First-principles data

Calculations on Cu2ZnSiSe3S (space group Cm, no. 8) with DFT (r2SCAN) yield an energy above the convex hull of 10 meV atom⁻¹, a cohesive energy per atom of 3.59 eV per atom and a density of 5.02 g/cc.
With r2SCAN+rVV10, we obtain for C5H4O2N2 (space group P21) an energy above the convex hull of 244 meV atom⁻¹, a cohesive energy per atom of 5.14 eV per atom and a density of 1.70 g/cc.